orthorhombic distrontium silicide, temperature: 900, bands: hse06, doping: 20; Boltzmann transport in two models of scattering (r2SCAN's bands fitted to HSE06's, with spin-orbit coupling); two-signed Seebeck coefficient at 900 K: -129 μV/K